Crystal	Space group	System	Theory	Remark	Result
(101̄0) Cd1 Co2 F6 surface	P3̄1m	13.4 Å thick	r2SCAN+rVV10	doubtful: it includes the strain energy of another functional's geometry	specific surface energy 1.00 J/m²
Ba4MgSi2N6	Fddd	N vacancy, site 32h at 0.09 0.37 0.44	DD-RSH-CAM	further charges may be stable	E(3+/2+) - E_VBM 0.67 eV; E_CBM - E(3+/2+) 2.38 eV; E(2+/+) - E_VBM 1.22 eV; E_CBM - E(2+/+) 1.84 eV
I-Cu₂WS₄	I4̄2m	for T = 600 K	r2SCAN+rVV10	-	force from third-order IFCs as % of that from second-order IFCs at classical thermal displacements 23; Γ_4ph as a percentage of Γ_total for heat-carrying phonons 19; 100 × κC/(κP + κC) 5
Au2 Si2 Ti5	Cmce	-	r2SCAN	-	closest Si–Si contact distance 2.35 Å; dNN(Ti–Si) 2.52 Å; dNN(Ti–Au) 2.69 Å
Al1 B1 Cu2 Se4	I4̄	uniaxial [001] strain of +1.5%	PET-MAD-S 1.6 (machine-learned potential)	-	mean atomic volume 19.3 Å^3/atom
C1 N2 Zn1	R3̄m	-	LDA	-	electron effective mass 0.67 m0
MoSi2-type Au₂Al	-	-	r2SCAN	-	electric field gradient Vzz at Al -0.13 ×10²¹ V/m²; asymmetry parameter of the electric field gradient at Al 0.00; magnitude of CQ(Al) 0.465 MHz; highest ν_NQR(Al) 0.140 MHz
cubic ZnS(110)/NaCl-type NdN(100) stack	-	-	r2SCAN+rVV10 with HSE06 band edges	4f levels left out	hole barrier from ZnS into NdN -1.34 eV; electron barrier from NdN into ZnS 1.57 eV
Co2 Si2 Zr1	I4/mmm	-	r2SCAN	-	high-energy cut-off of the phonon spectrum 63 meV
beta-InSe	-	hydrogen interstitial, in the growth limit that most favours this defect	r2SCAN+rVV10 with HSE06 band edges	-	formation energy in the +1 charge state with the Fermi level at the valence band maximum 1.10 eV; formation energy in the 0 charge state with the Fermi level at the valence band maximum 2.20 eV; formation energy in the -1 charge state with the Fermi level at the valence band maximum 2.67 eV
Au5 P1 Sr6	Immm	-	r2SCAN	-	resistivity–mean free path product along the worst axis 38.3 ×10⁻¹⁶ Ω m²
Ba1 Bi2 O6	P3̄1m	potassium atom occupying a barium lattice site	r2SCAN with HSE06 band edges	-	0–0 transition energy for electron capture starting from charge state 0 1.87 eV; dFC (electron capture, initial charge state 0) 0.97 eV; average phonon energy for electron capture in charge state 0 45 meV; lower-bound estimate of the Huang–Rhys parameter S for electron trapping in charge state 0 21.3; classical energy barrier to non-radiative electron capture by the defect in charge state 0 0.21 eV; photoluminescence peak energy for radiative recombination of a conduction-band electron with the defect in charge state 0 0.91 eV
Al2 Ca3 Si2	Immm	-	HSE06 with spin–orbit coupling	-	thermopower S (undoped, a direction, 300 K) -4 μV K⁻¹; thermopower S (undoped, a direction, 600 K) -9 μV K⁻¹; thermopower S (undoped, a direction, 900 K) -15 μV K⁻¹; Seebeck tensor component Sbb at 300 K without doping 5 μV K⁻¹; Seebeck tensor component Sbb at 600 K without doping 9 μV K⁻¹; Seebeck tensor component Sbb at 900 K without doping 12 μV K⁻¹
CsCl-type FeSi	-	P = 9 GPa	AM05	-	DOS within ~0.2 eV of EF 0.360 states/eV per atom; mean Fermi velocity ⟨vF⟩ 2.023 10⁵ m/s
Ba2 Sr7	P3̄1m	-	r2SCAN	-	net spin moment 0.00 μ_B/atom
F8 Hg1 Tl2	C2/m	-	r2SCAN shifted to the HSE06 gap	-	computed absorption onset relative to the band gap 1.01 eV; lowest photon energy with direct absorption coefficient α_dir ≥ 10 μm⁻¹ 4.61 eV; absorption coefficient at 589 nm from direct transitions 0.00 per μm; limiting efficiency of a 0.5-micrometre-thick solar cell based on the direct absorption spectrum 2.2 %
ordered Hg₀.₅Zn₀.₅Te	P4̄m2	tellurium self-interstitial	r2SCAN+rVV10 with HSE06 band edges	-	0–0 transition energy for electron capture starting from charge state +1 0.62 eV; dFC (electron capture, initial charge state +1) 0.18 eV; average phonon energy for electron capture in charge state +1 17 meV; lower-bound estimate of the Huang–Rhys parameter S for electron trapping in charge state +1 10.5; classical energy barrier to non-radiative electron capture by the defect in charge state +1 0.28 eV; photoluminescence peak energy for radiative recombination of a conduction-band electron with the defect in charge state +1 0.45 eV
B3 Cr1 Ni1	Cmcm	-	r2SCAN with spin–orbit coupling	-	orbital moment per Cr atom (M ∥ c) -0.017 μ_B; orbital moment per Ni atom (M ∥ c) 0.007 μ_B; μ_orb of Ni (spins ∥ a) 0.005 μ_B
Cl6 Rb3 Sc1	Fm3̄m	-	r2SCAN	-	D_calc 2.52 g cm⁻³; decomposition energy (negative if stable) 63 meV/atom; cohesion energy 3.74 eV atom⁻¹
Mg1 Rh2 Sr2	Immm	-	r2SCAN	metallic, and in good metals electrons carry most of the heat	Pugh's ductility index (B/G) 2.25; longitudinal sound velocity 4.02 km/s; transverse acoustic velocity 2.12 km/s; mean acoustic wave velocity 2.37 km/s; Debye temperature θD 245 K; minimum lattice thermal conductivity κ_min 0.55 W/m-K
Sc₂O₃ glass	-	carbon atom occupying a scandium site, averaged over sites	HSE06	this method failed its lab check; a learned potential made the glass	Anderson effective correlation energy U for the 0 charge state -1.32 eV
Cl1 Li1 O2	Cmcm	P = 1 GPa	r2SCAN+D3(BJ)	without LO-TO splitting	ω_max(Γ) 856 1/cm
B4 Ta3	Immm	-	r2SCAN	-	phonon energy at which the cumulative resistivity at 77 K reaches 50% of its total 20 meV
Bi1 F1 Te1	P6₃mc	-	PET-MAD-S 1.6 (machine-learned potential)	-	lowest zone-center optical phonon frequency (negative if imaginary) 12.16 1/cm